Within Eliashberg theory (on r2SCAN's linear response, with PBEsol's spin-orbit correction), Ta2 Te1 (No. 129) is found to have a coherence length without defects of 24.4 nm, a product of λ and the phonons' mean square energy in r2SCAN, with any correction for spin-orbit coupling of 165 meV² and a logarithmic mean energy of the phonons that couple in r2SCAN, with any correction for spin-orbit coupling of 11.5 meV.